Calculated properties

HSE06 + SOC predicts that Sr2Zn2O2TeSe (P3m1) has an undoped electrical conductivity over relaxation time along the a axis at 900 K of 0.00023 ×10¹⁸ per Ω m s and an intrinsic c-axis conductivity normalised by the relaxation time τ at 900 K of 3.1e-05 ×10¹⁸ per Ω m s.

r²SCAN+rVV10 predicts that Li<sub>3</sub>Ho<sub>2</sub>YTe<sub>6</sub> (C2/m) (remark: 4f levels left out) has an energy above the convex hull of 0.0 meV per atom, a mass per unit volume of 5.93 g/cm³ and an E<sub>form</sub> (SOC) of -1.509 eV per atom.

r²SCAN+rVV10 predicts that TlHgScBr<sub>6</sub> (P312) has a distance between the nearest scandium and bromine atoms of 2.66 angstrom, a distance between the nearest mercury and bromine atoms of 2.81 angstrom and a distance between the nearest thallium and bromine atoms of 3.25 angstrom.

r²SCAN+rVV10 predicts that Cu<sub>2</sub>SO<sub>4</sub> (copper(I) sulfate) (Fddd) has an energy above the convex hull of 86 meV per atom, an atomization energy per atom of 4.25 eV per atom and a mass per unit volume of 4.36 g/cm³. Measurements on Cu2SO4 (Fddd) find a density of 3.605 g/cm³.

DFT-r2SCAN predicts that Nb3AlC2 (P63/mmc) has a r2SCAN plasma frequency of 2.37 eV, a r2SCAN resistivity of a square wire of width 8 nm at 300 K of 81.3 μΩ-cm, a ρ<sub>ph</sub>(77 K) from Ziman's formula with r2SCAN of 5.16 μΩ-cm, a τ<sub>Drude</sub> (300 K, r2SCAN) of 15.0 fs, a phonon-limited (1/ρ)(dρ/dT) at T = 300 K of 0.455 % per K and a resistivity ratio of the least conductive to the most conductive direction at the r2SCAN level of 1.66.

r²SCAN+rVV10 gives Ba<sub>2</sub>HfAs<sub>3</sub> (Cmcm) a principal EFG component V<sub>zz</sub> at the Ba site of 8.84 ×10²¹ V/m², an asymmetry parameter η of the Ba EFG tensor of 0.31, an unsigned quadrupole coupling constant (QCC) of Ba of 50.4 MHz, a maximum barium nuclear quadrupole resonance (NQR) frequency of 25.6 MHz, a principal EFG component V<sub>zz</sub> at the Hf site of -9.67 ×10²¹ V/m² and an asymmetry parameter η of the Hf EFG tensor of 0.49.

G0W0@r²SCAN (with r²SCAN's spin-orbit coupling added) gives InAlO<sub>2</sub> (Pna2<sub>1</sub>) a calculated min. direct gap (G0W0, incl. SOC) of 3.36 eV and a smallest vertical gap minus band gap by single-shot GW including spin-orbit effects of 0.54 eV.

r²SCAN+rVV10 with HSE06 band edges predicts that Li on Mg's site in Mg2HgZnSe4 (I-42m) has a number of unpaired spins in charge state +1 of 0.00, a number of unpaired spins in charge state 0 of 1 and a number of unpaired spins in charge state -1 of 0.00.